DFT results

formula, symmetry, method, result
orthorhombic LiBS2, Pna2_1, r2SCAN, volume of the unit cell (Z = 4) 238.6 Å³; volume per atom 14.91 Å³
tetragonal Sr4CaO5, I4/m, MACE-MPA-0 (machine-learned potential), volume of the unit cell 337.6 Å³; number of formula units Z 2